Simulation summary

When Cu₂Cr₂O₇ (copper(I) dichromate) (C2/c) is calculated with r2SCAN+U, the spin polarisation at the Fermi level is -100 %.